DFT results

compound & space group & functional & density of states at the Fermi level [per eV per atom] \\
\hline
cubic Hf6Cu7Zn16 & Fm-3m & r²SCAN & 0.46 \\